Calculated properties

C20H14MnS10 (P-1) | HSE06 hybrid DFT (remark: another spin order may be lower) | net moment: 3.00 μB/formula unit
Ho-Hg compound Ho3Hg (Pmc21, No. 26) | r2SCAN meta-GGA (remark: 4f moments left out) | magnetic moment per formula unit: 0.17 μB
copper indium gallium telluride Cu2InGaTe4 (I-4, No. 82) | HSE06 hybrid DFT | magnetic moment: 0.00 μB per formula unit
manganese vanadium molybdenum oxide Mn2VMoO6 (P1, No. 1) | r²SCAN+U | total spin moment per formula unit: 7.0 μB
lithium vanadium molybdenum oxide Li2VMo2O8 (P1, No. 1) | r2SCAN meta-GGA (remark: another spin order may be lower) | total spin moment per formula unit: 3.00 μB
Ta6Ga5 (P63/mmc) | r2SCAN meta-GGA | magnetic moment per formula unit: 0.00 μB
potassium gold oxide KAu2O4 (I41/a, No. 88) | DFT (PBE) | net moment: 1.00 μB/formula unit
KCaCO3F (P-6m2, No. 187) | r2SCAN meta-GGA | magnetic moment: 0.00 μB per formula unit
Na3Li3MnI8 (R-3m) | r²SCAN+U+rVV10 | magnetic moment: 0.00 μB per formula unit
Cu3TeO3Cl3 (P-1, No. 2) | r2SCAN meta-GGA | magnetic moment: 0.00 μB per formula unit
BaFe4O7 (P63/m) | HSE06 hybrid DFT (remark: not the ground state) | magnetic moment: 20.00 μB per formula unit
lanthanum silver titanium oxide LaAgTi2O6 (Pc, No. 7) | r²SCANh | total magnetic moment: 0.00 μB per formula unit
indium tin telluride InSnTe (R-3m, No. 166) | optB86b-vdW | total magnetic moment: 0.00 μB per formula unit
Nb-V-Au-Al compound Nb3VAu4Al4 (C2/m, No. 12) | DFT (PBEsol) (remark: another spin order may be lower) | total magnetic moment: 1.63 μB per formula unit
MgAuIn (P-62m) | r2SCAN meta-GGA | total magnetic moment per formula unit: 0.00 μB
manganese gallium oxide Mn3GaO6 (Ia-3, No. 206) | r2SCAN meta-GGA | total spin moment: 0.00 μB per formula unit
TaCr2Y4SbO14 (C2/m, No. 12) | r²SCAN+U (remark: the magnetic order is undecided) | total spin moment: 6.00 μB/formula unit
indium chromium oxide InCrO3 (R-3, No. 148) | r²SCAN+U (remark: the magnetic order is undecided) | magnetic moment: 3.0 μB per formula unit
lithium magnesium gallium selenide LiMg2GaSe4 (Pmn21, No. 31) | r²SCAN+rVV10 | magnetic moment per formula unit: 0.00 μB
L10 ZnPt | r2SCAN meta-GGA | magnetic moment: 0.00 μB per formula unit
barium gold fluoride BaAu2F4 (P4/mmm, No. 123) | r²SCAN+rVV10 | net moment: 0.00 μB/formula unit
copper palladium sulfide Cu3Pd13S7 (R3m, No. 160) | r2SCAN meta-GGA | magnetic moment: 0.00 μB per formula unit
yttrium zirconium oxide Y2Zr2O7 (Fd-3m, No. 227) | r2SCAN meta-GGA | net moment per formula unit: 0.00 μB
Ni-Pt-Zn compound NiPt2Zn (P4/mmm, No. 123) | DFT (PBEsol) | total magnetic moment: 0.38 μB/formula unit